At the r2SCAN level, the (101) surface of Fe8Al [I4/mmm] (ending in 3 Fe over Fe2Al) shows a work function of 4.03 eV.